- Fm$\bar{3}$m InTe(111) on Pmn2$_{1}$ Ag$_{3}$AsS$_{4}$(010): r²SCAN+rVV10 (remark: this method failed a lab check: work of separation) work of separation 0.74 J/m²
- Fdd2 Au$_{2}$O$_{3}$(110) on Cmcm DyCl$_{3}$(010): r²SCAN+rVV10 work of separation 1.11 J/m², shortest distance across 2.13 Å, interface dipole -0.02 eV
- Fd$\bar{3}$m SrPd$_{2}$(100) on Fm$\bar{3}$m BaO(100): r²SCAN+rVV10 (remark: this method failed a lab check: work of separation) work of separation 1.30 J/m²
- P6$_{3}$/mmc Nb$_{4}$AlC$_{3}$(0001) on Pm$\bar{3}$m TmIn$_{3}$(111): r²SCAN+rVV10 work of separation 3.53 J/m², shortest distance across 3.03 Å, contact potential 0.46 eV
- F$\bar{4}$3m CdSe(110) on Fm$\bar{3}$m PbSe(110): r²SCAN+rVV10 work of separation 0.792 J/m², shortest distance across 2.68 Å, interface dipole 0.473 eV
- Ir(001) on PtCoO2(01−12) (delafossite structure): r²SCAN+rVV10 work of separation 3.02 J/m², work of adhesion (at most twice the metal's surface energy) 3.02 J/m², contact angle 99 degrees, spacing 1.80 Å
- P$\bar{3}$m1 Sm$_{2}$O$_{2}$Se(01$\bar{1}$1) on I$\bar{4}$2d CuGaS$_{2}$(101): r²SCAN+rVV10 work of separation 0.570 J/m², shortest distance across 1.96 Å, interface dipole -0.832 eV
- Fm-3m CoSi2(111) on R-3m Sb2Te3(0001): r²SCAN+rVV10 (remark: this method failed a lab check: work of separation) work of separation 0.553 J/m²
- Pm$\bar{3}$m MgPd(110) on R$\bar{3}$c NdAlO$_{3}$(10$\bar{1}$4): r²SCAN+rVV10 (remark: this method failed a lab check: work of separation) work of separation 1.49 J/m²
- Fm$\bar{3}$m Ir$_{2}$P(100) on P$\bar{3}$1m Ta$_{2}$N(0001): r²SCAN+rVV10 work of separation 6.93 J/m², shortest distance across 2.55 Å, contact potential 0.39 eV
- Fm$\bar{3}$m HoAs(100) on P$\bar{3}$m1 ZrTe$_{2}$(0001): r²SCAN+rVV10 work of separation 0.49 J/m², shortest distance across 3.29 Å, contact potential -1.02 eV
- Fm$\bar{3}$m NaF(100) on P6$_{3}$mc ZnO(10$\bar{1}$0): r²SCAN+rVV10 work of separation 0.604 J/m², shortest distance across 2.12 Å, interface dipole -1.82 eV
- NiAl(110) on N-ended TaN(10−12) (tungsten carbide structure): r²SCAN+rVV10 work of separation 2.05 J/m², work of adhesion (at most twice the metal's surface energy) 2.05 J/m², contact angle 88.4 degrees, spacing 1.35 Å
- V-terminated SrVO$_{3}$(001) (cubic perovskite structure)/Bi(0001) interface: r²SCAN+rVV10 work of separation 0.49 J/m², work of adhesion (at most twice the metal's surface energy) 0.49 J/m², contact angle 55 degrees, spacing 2.87 Å
- R$\bar{3}$m KNdTe$_{2}$(10$\bar{1}$1) on P$\bar{3}$m1 BaMg$_{2}$P$_{2}$(10$\bar{1}$1): r²SCAN+rVV10 work of separation 0.44 J/m², shortest distance across 2.86 Å, interface dipole -0.48 eV
- Pm$\bar{3}$m SrMg(110) on P4/nmm LiOH(001): r²SCAN+rVV10 (remark: this method failed a lab check: work of separation) work of separation 0.40 J/m²